{"formula": "PrLi2K5F10", "sg": "#62", "xc": "r2SCAN", "shortest Li–F bond length [Å]": 1.79, "shortest Pr–F bond length [Å]": 2.36, "shortest K–F bond length [Å]": 2.57}
{"formula": "Y5MgZn4", "sg": "P4/mmm", "xc": "r2SCAN", "shortest Y–Zn bond length [Å]": 3.05, "shortest Y–Mg bond length [Å]": 3.34}
{"formula": "C17H20F2N4O3S", "sg": "#1", "xc": "r2SCAN+rVV10", "shortest C–O bond length [Å]": 1.43, "shortest O–S bond length [Å]": 1.43}
{"formula": "USrBa2O6", "sg": "#14", "xc": "r2SCAN", "shortest U–O bond length [Å]": 2.08, "shortest Sr–O bond length [Å]": 2.47, "shortest Ba–O bond length [Å]": 2.67}
{"formula": "Ni2EuSi2", "sg": "#139", "xc": "r2SCAN", "shortest Ni–Si bond length [Å]": 2.30, "shortest Eu–Si bond length [Å]": 3.11}
{"formula": "In2ZnCa", "sg": "#63", "xc": "r2SCAN", "shortest Zn–In bond length [Å]": 2.82, "shortest Ca–Zn bond length [Å]": 3.18}
{"formula": "NpCdCsTe3", "sg": "#63", "xc": "r2SCAN+rVV10", "shortest Cd–Te bond length [Å]": 2.80, "shortest Np–Te bond length [Å]": 3.18, "shortest Cs–Te bond length [Å]": 3.81}
{"formula": "SnIrU", "sg": "#189", "xc": "r2SCAN", "shortest Ir–Sn bond length [Å]": 2.76, "shortest U–Ir bond length [Å]": 3.02}